First-principles data

r²SCAN+rVV10 gives amorphous Sb45Se55 (remark: a learned potential made the glass) a dens. of 5.269 g/cm3, a modulus of elasticity of 18.955 GPa, an average atomic coordination of 2.570, a bond length averaged over all bonds of 2.669 Å and a ΔE$_{f}$ of -0.155 eV per atom. r²SCAN+U gives Sr$_{16}$Fe$_{16}$O$_{47}$ [#139] a crystallographic density D$_{x}$ of 5.51 g/cm3, an energy relative to the most stable decomposition products of 4 meV atom⁻¹ and a N(E$_{F}$) of 0.09 per eV per atom. r²SCAN+rVV10 predicts that pyrite-type MgTe$_{2}$ has a crystallographic density D$_{x}$ of 5.31 g/cm3, an energy relative to the most stable decomposition products of -27 meV atom⁻¹ and a cohesive energy of 2.97 eV per atom. r²SCAN+rVV10 predicts that amorphous Hf–Zr–Al–Ti–O (17.4 at.% Hf, 8.5 at.% Zr, 4.8 at.% Al, 3.4 at.% Ti and 65.9 at.% O) (remark: a learned potential made the glass) has a dens. of 7.351 g/cm3, a modulus of elasticity of 154.126 GPa, a ⟨CN_cation⟩ of 6.163, a bond length averaged over all bonds of 2.068 Å and a ΔE$_{f}$ of -3.614 eV per atom. Experiment gives Pt3Al (phase not stated) a density of 17.453 g/cm³ (X-ray). r2SCAN predicts that Pt$_{3}$Al [#139] has a crystallographic density D$_{x}$ of 17.06 g/cm3, an energy relative to the most stable decomposition products of 141 meV atom⁻¹, a cohesive energy of 5.74 eV per atom and a N(E$_{F}$) of 0.95 per eV per atom. r²SCAN+rVV10 predicts that AgIn5Se8 [P-42m] has a crystallographic density D$_{x}$ of 5.52 g/cm3, an energy relative to the most stable decomposition products of 6 meV atom⁻¹ and a cohesive energy of 3.34 eV per atom. r2SCAN predicts that LaFe4Sb12 [Im-3] has a crystallographic density D$_{x}$ of 7.84 g/cm3, an energy relative to the most stable decomposition products of 46 meV atom⁻¹, a cohesive energy of 3.26 eV per atom and a N(E$_{F}$) of 0.23 per eV per atom. r2SCAN gives the random-alloy phase of Mg$_{x}$V$_{1-x}$S (x = 0.75) [#225] a crystallographic density D$_{x}$ of 3.04 g/cm3 and a unit-cell volume increase over the Vegard value of 0.4 %.